First-principles data

compound  space group  theory  result
Ge2Si3  R3m, #160  PET-OMat-S (machine-learned potential)  unit cell volume (hexagonal axes) 648.5 Å³; number of formula units Z 6
Bi2AsS2  C2/m, #12  vdW-DF3-opt2  unit cell volume (20 atoms) 512.8 Å³
Bi2CdGeO6  Pbcn, #60  r2SCAN  unit cell volume (40 atoms) 599.6 Å³
LuCm(PO4)2  I-4m2  r2SCAN  unit cell volume 293.3 Å³; number of atoms in the cell 24; volume per atom 12.22 Å³
CrO(PO4)  P4/n, #85  r2SCAN+U  unit cell volume 161.6 Å³; number of formula units Z 2
2H-LiNbS2  -  r2SCAN  unit cell volume 126.8 Å³; number of atoms in the cell 8
CaAuZn  Pnma, #62  BEEF-vdW  unit cell volume (12 atoms) 271.3 Å³
CaCoOS  Cmc21, #36  PBEsol  unit cell volume 249.5 Å³; number of atoms in the cell 16
InGaS2  R3m  r2SCAN+D3(BJ)  unit cell volume (hexagonal axes) 572.8 Å³; number of formula units Z 6
MnFe  Pmmn, #59  MEAM (force field)  unit cell volume 48.22 Å³; number of atoms in the cell 4
TiV5C6  C2/m, #12  r2SCAN  unit cell volume (24 atoms) 217.9 Å³; volume per atom 9.080 Å³
In2O  Fd-3m, #227  r2SCAN+rVV10  unit cell volume 1409 Å³; number of atoms in the cell 24; volume per atom 58.73 Å³
Ta3GeC2  P63/mmc  r2SCAN  unit cell volume (Z = 2) 156.8 Å³
Zr2HI3Br3  Amm2  optB86b-vdW  unit cell volume 554.9 Å³; number of formula units Z 2
Zr2Cd  I4/mmm, #139  PBE  unit cell volume (6 atoms) 134.7 Å³
Tl2BiAsTe4  P2/m, #10  HISS  unit cell volume 262.7 Å³; number of atoms in the cell 8; volume per atom 32.84 Å³